Computed values

Task: estimate the DFT (r2SCAN) result for Fe5Ni3B4 (Pm) (remark: doubtful: it includes the strain energy of another functional's geometry).
Answer: alloy formation enthalpy from the I4/mcm parent compounds Ni<sub>2</sub>B and Fe<sub>2</sub>B 35.6 meV per atom